First-principles data

- LaNiCu (space group Pmma): r²SCAN volume 20 Å³/atom